Simulation summary

1. BaCuP (P6_3/mmc): r2SCAN total moment μ_tot 0.00 μB per formula unit
2. BaNi2Si2 (I4/mmm): r²SCAN+rVV10 total moment μ_tot 0.00 μB per formula unit
3. NbAl2C3 (P-3m1): r²SCAN+rVV10 total moment μ_tot 0.00 μB per formula unit
4. Mn3Rh4Sb (I4/mmm): r2SCAN total moment μ_tot 14.1 μB per formula unit
5. TlPb3PrTe5 (R3m): r2SCAN (remark: 4f moments left out) total moment μ_tot 0.00 μB per formula unit
6. La2AgSeBr5 (Pm): r2SCAN total moment μ_tot 0.00 μB per formula unit
7. TiN (P-6m2): r2SCAN (remark: another spin order may be lower) total moment μ_tot 0.77 μB per formula unit
8. SrAg2Sn2 (I4/mmm): r²SCAN+rVV10 total moment μ_tot 0.00 μB per formula unit
9. Cr2SnTe5 (P3): r²SCAN+rVV10 (remark: the magnetic order is undecided) total moment μ_tot 5.8 μB per formula unit
10. Ca18Mg5PtO24 (P1): PBE0 total moment μ_tot 2.00 μB per formula unit
11. AgCu2NiCl6 (R-3): r²SCAN+U total moment μ_tot 1.0 μB per formula unit
12. BaCrMoTe4 (P1): r2SCAN (remark: the magnetic order is undecided) total moment μ_tot 3.2 μB per formula unit
13. YPt3Si2 (P6/mmm): r2SCAN total moment μ_tot 0.00 μB per formula unit
14. Co4Pt5In (P4/mmm): HSE06 (remark: another spin order may be lower) total moment μ_tot 10.21 μB per formula unit
15. ScTe2 (C2/m): r2SCAN total moment μ_tot 0.00 μB per formula unit
16. Cd4In2O7 (P6_3/mmc): r2SCAN total moment μ_tot 0.00 μB per formula unit
17. Mg4Zn3 (P6/mmm): r2SCAN total moment μ_tot 0.00 μB per formula unit
18. V2Pd5Pt (I4/mmm): rev-vdW-DF2 (remark: another spin order may be lower) total moment μ_tot 2.41 μB per formula unit
19. YMo2Co10 (Immm): r2SCAN total moment μ_tot 15.74 μB per formula unit
20. GeF4 (I-43m): r²SCAN+rVV10 total moment μ_tot 0.00 μB per formula unit
21. Al4C3 (P6_3mc): HSE06 total moment μ_tot 0.00 μB per formula unit
22. MgMo9Zn7Al18Ge (P1): OFR2 total moment μ_tot 0.00 μB per formula unit
23. MnCo2CuN (P4/mmm): LDA total moment μ_tot 4.14 μB per formula unit
24. rhombohedral TiF3: r²SCAN+D3 total moment μ_tot 1.0 μB per formula unit